First-principles data

tetragonal Ba5Au2O8 in I4/mmm, no. 139 | WC | cell volume (30 atoms) 517.6 Å³
MgMnSi in P4/nmm | r²SCAN | cell volume (6 atoms) 100.2 Å³